We ran PBEsol+SOC on TiP-type HfP (space group No. 194) and found that its room-temperature resistivity is 27.0 μΩ·cm.
We ran DFT-r2SCAN on ZrTaB4 (space group No. 191) (2 + 2 superlattice) and found that its room-temperature resistivity is 9.8 μΩ·cm.
We ran DFT-r2SCAN on NdSb (space group Fm-3m) and found that its room-temperature resistivity is 27.4 μΩ·cm.
When EuZn2As2 (space group No. 164) is calculated with DFT-PBEsol, the room-temperature resistivity is 36.0 μΩ·cm.
When Ba2ZnCu (space group No. 123) is calculated with DFT-r2SCAN, the room-temperature resistivity is 60.9 μΩ·cm.
When TmPtIn (space group No. 189) is calculated with DFT-r2SCAN, the room-temperature resistivity is 39.0 μΩ·cm.
We ran DFT-r2SCAN on L12 ScAl3 (space group Pm-3m) and found that its room-temperature resistivity is 6.3 μΩ·cm.
When MgZrNi4 (space group No. 216) is calculated with DFT-r2SCAN, the room-temperature resistivity is 24.0 μΩ·cm.